DFT results

When Ta2AlC [R3m] is calculated with GGA-PBEsol, the unit cell volume (hexagonal axes, Z = 3) is 169.4 Å³ and the volume per atom is 14.12 Å³. We ran GGA-PBE on tetrasodium orthosilicate (Na₄SiO₄) [P-1] and found that its unit cell volume is 239.5 Å³, its number of formula units Z is 2 and its volume per atom is 13.31 Å³.